Simulation summary

MnFeN2 (space group I-42d) by r2SCAN → V<sub>zz</sub>(Mn) -1.34 ×10²¹ V/m², manganese electric field gradient (EFG) asymmetry parameter 0.00, modulus of the manganese nuclear quadrupole coupling e²Qq/h 10.7 MHz, highest pure quadrupole resonance frequency of manganese 3.21 MHz, V<sub>zz</sub>(Fe) 0.60 ×10²¹ V/m², iron electric field gradient (EFG) asymmetry parameter 0.00